Calculated properties

* intermetallic Ca6MgNi2 (#71): r²SCAN nearest neighbours (Ni–Ni) 2.30 Å, nearest neighbours (Ca–Ni) 2.94 Å, nearest neighbours (Ca–Mg) 3.26 Å
* intermetallic Co5Ni7 (#65): r²SCAN nearest neighbours (Co–Ni) 2.44 Å, nearest neighbours (Ni–Ni) 2.44 Å, nearest neighbours (Co–Co) 2.45 Å
* tantalum manganese iron carbide TaMnFe2C (#123): r²SCAN nearest neighbours (Fe–C) 1.91 Å, nearest neighbours (Mn–C) 1.92 Å, nearest neighbours (Ta–Mn) 2.70 Å
* filled skutterudite SrRu4P12: r²SCAN nearest neighbours (P–P) 2.27 Å, nearest neighbours (Ru–P) 2.37 Å, nearest neighbours (Sr–P) 3.13 Å
* calcium ruthenium phosphide CaRuP (#129): r²SCAN nearest neighbours (Ru–P) 2.37 Å, nearest neighbours (Ca–Ru) 3.02 Å
* Zr2VAg (P4/mmm): r²SCAN nearest neighbours (Zr–V) 2.88 Å, nearest neighbours (Zr–Ag) 3.02 Å
* La6As3P2Se (#12): r²SCAN+rVV10 nearest neighbours (La–P) 3.01 Å, nearest neighbours (La–As) 3.02 Å, nearest neighbours (La–Se) 3.10 Å
* LiAg2PO4 (#82): r²SCAN nearest neighbours (P–O) 1.55 Å, nearest neighbours (Li–O) 1.93 Å, nearest neighbours (Ag–O) 2.36 Å
* breithauptite (NiSb) (P63/mmc): r²SCAN nearest neighbours (Ni–Ni) 2.56 Å, nearest neighbours (Ni–Sb) 2.61 Å
* intermetallic Sc2OsRh (#225): r²SCAN nearest neighbours (Sc–Os) 2.77 Å, nearest neighbours (Sc–Rh) 2.77 Å
* lithium europium copper fluoride LiEuCu2F8 (#97): r²SCAN+U nearest neighbours (Cu–F) 1.90 Å, nearest neighbours (Li–F) 2.30 Å, nearest neighbours (Eu–F) 2.31 Å
* strontium aluminum germanide Sr14Al8Ge3 (#148): r²SCAN nearest neighbours (Al–Al) 2.68 Å, nearest neighbours (Sr–Ge) 3.25 Å, nearest neighbours (Sr–Al) 3.32 Å
* potassium lead cerium selenide KPb2CeSe4 (#10): r²SCAN+rVV10 nearest neighbours (Ce–Se) 2.97 Å, nearest neighbours (Pb–Se) 3.02 Å, nearest neighbours (K–Se) 3.12 Å
* Sc4Ir3Al16 (P4/mmm): r²SCAN nearest neighbours (Ir–Al) 2.40 Å, nearest neighbours (Al–Al) 2.61 Å, nearest neighbours (Sc–Al) 2.95 Å